First-principles data

- SnS doped to 10^15.6 cm⁻³ with sodium, grown at 300 °C in 10^0 bar of hydrogen with the anion chemical potential a fraction 1 of the way from the anion-poor to the anion-rich limit, and subsequently annealed at 250 °C: VASP (PBEsol with hybrid band edges) (remark: hydrogen from H2 or its compound with the anion, whichever gives it the lower chemical potential) log10 of the free hole concentration p in cm⁻³ 18.29, acceptor ionization energy 0.00140 eV, log₁₀ of the solute saturation concentration in cm⁻³ 19.70, dopant chemical potential relative to saturation -0.646 eV
- GaAs with Be impurities at 10^18.3 cm⁻³, grown at 600 °C under conditions corresponding to 0.5 on a scale from anion-poor (0) to anion-rich (1): HSE (33% exact exchange) defect energies in mass action log10 of the free hole concentration p in cm⁻³ 18.30, dopant chemical potential relative to saturation -0.438 eV